DFT results

crystal & symmetry & case & functional & remark & result \\
\hline
Co1 Li3 O8 Ta2 & C2/m & - & r²SCAN+rVV10 & - & calculated band gap E$_g$ 1.6 eV \\
Ti4Zn2AlGa5 & Cm & - & HSE & - & calculated band gap E$_g$ 0.0 eV \\
Co3 Eu1 O6 & C2/m & - & r²SCAN+U & - & mean Bader charge on europium atoms 2.12 e; mean Bader charge on cobalt atoms 1.48 e; mean Bader charge on oxygen atoms -1.10 e \\
inverse spinel MgGa$_2$O$_4$ & P4$_1$22 & Si on the Ga site (Si$_{Ga}$), crystallographic site 4b, atomic coordinates (0.5, 0.24, 0) & HSE & further charges may be stable & (0/+) defect level above the top of the valence band 4.71 eV; (0/+) defect level below the bottom of the conduction band 0.04 eV \\
Au1 Ga1 La1 Y1 & F-43m & - & r²SCAN & - & λ at the reflectance dip 620 nm; reflectance at the dip 51 % \\
Fe2 Rh1 & Cmmm & - & r²SCAN & - & bulk modulus K 210 GPa \\
ScMn5Ga7 & Imm2 & - & r²SCAN & - & mean atomic volume 15 Å3/atom \\
BaHfSi3O9 & P-6c2 & - & r²SCAN & - & conduction-band density-of-states effective mass 0.66 m_0; effective density of states in the conduction band at 300 K 1.3e+19 per cm³; energy difference between the first and second conduction bands 0.66 eV; effective mass of holes 3.1 m_0; density of states effective mass of holes 7.3 m_0; effective density of states in the valence band at 300 K 4.9e+20 per cm³ \\
Mg1 Sn2 Y1 & P4/mmm & [001]–[110] shear strain: +1.5% & PET-OMat-S (machine-learned potential) & - & E$_{strained}$ − E$_{unstrained}$ 0.428 meV per atom; shear stress σ$_s$ 0.362 GPa \\
Ag6 In1 Sn1 & P-6m2 & - & GGA-PBEsol & without LO-TO splitting & highest optical phonon frequency at Γ 167 cm⁻¹ \\
Cs3 I1 O5 & Cmcm & vacancy on the O sublattice (V$_{O}$), 8g (0.19, 0.75, 0.25) & r²SCAN with HSE06 band edges & further charges may be stable & number of singly occupied orbitals in the +2 charge state 0.00; number of singly occupied orbitals in the +1 charge state 1; number of singly occupied orbitals in the 0 charge state 0.00 \\
ordered ZrPdAgIn$_{0.5}$Al$_{0.5}$ & P-4m2 & - & r²SCAN & - & imaginary dielectric function ε$_2$ (interband only) at 0.5 eV 22; imaginary dielectric function ε$_2$ (interband only) at 0.75 eV 26; imaginary dielectric function ε$_2$ (interband only) at 1 eV 32; imaginary dielectric function ε$_2$ (interband only) at 1.25 eV 27; imaginary dielectric function ε$_2$ (interband only) at 1.5 eV 22; imaginary dielectric function ε$_2$ (interband only) at 2 eV 12 \\
O6 Pd2 Zr1 & P-31m & - & r²SCAN & - & calculated direct gap E$_g$,dir 1.478 eV \\
Pd2 S1 Y6 & P2$_1$/c & - & r²SCAN & - & E$_{form}$ -0.9 eV atom⁻¹ \\
tetragonal ScVO$_4$(101)/cubic GaP(110) interface & - & - & r²SCAN+rVV10 with HSE06 band edges & - & valence band offset of the film with respect to the substrate -2.72 eV; conduction band offset of the film with respect to the substrate -0.79 eV \\
Ag1 Pt5 Zn6(010) slab & Cmmm & film thickness 12.0 Å & HSE & - & mean density of states in a window of roughly ±0.2 eV centred on E$_F$ 0.263 states/eV per atom \\
Cd2RhF8 & C2/m & - & r²SCAN & - & V$_{zz}$(Cd) 6.10 ×10²¹ V/m²; EFG asymmetry parameter η at the Cd site 0.49; V$_{zz}$(Rh) -21.1 ×10²¹ V/m²; EFG asymmetry parameter η at the Rh site 0.42 \\
As2 Li3 Pu1 & P-3m1 & - & HSE & - & calculated single-spin-channel band gap 1.48 eV \\
Ag1 Bi2 F1 Se3 & P2$_1$/m & - & r²SCAN & - & Se 4p orbital occupancy per atom 4.6; centre of gravity of the occupied Se 4p states with respect to the top of the valence band -2.44 eV; F 2p orbital occupancy per atom 5.6; centre of gravity of the occupied F 2p states with respect to the top of the valence band -5.10 eV \\
Au1 Ga1 & Pnma & - & r²SCAN & - & spectral width of the indefinite-permittivity range 0.00 eV; mean ε2 over 800–2500 nm (interband only, no Drude term) 47 \\
ordered In$_{0.875}$Al$_{0.125}$As$_{0.625}$Sb$_{0.375}$ & Pm & Sn on the As site (Sn$_{As}$) (site 1 of 5), 1 in every 10 substituted & MACE-MPA-0+D3(BJ) (machine-learned potential) & - & energy of substitution 0.7 eV \\
Rb4HgF7 & C2/m & - & r²SCAN shifted to the HSE06 gap & - & RI at 589 nm (close to the ab-plane normal) 1.26; index of refraction at 589 nm for light polarized almost perpendicular to the ac-plane 1.09; 589 nm refractive index along an indicatrix axis inclined at 11° to a 1.27 \\
Hf2Mo3Si & P63/mmc & (11-22) surface & r²SCAN & - & surface energy γ 2.5 J m-2 \\
Zr3SnO8 & I-42m & (112) surface, ending in 2 O over O and, on the other side, ending in O over O and 2 O & r²SCAN & - & averaged surface energy E$_{surf}$ 1.30 J m-2; filled surface-state level above E$_v$ 0.52 eV; depth of empty surface states below the conduction band minimum 1.05 eV; mean surface stress (f$_{xx}$ + f$_{yy}$)/2 (tension positive) 5.3 N/m \\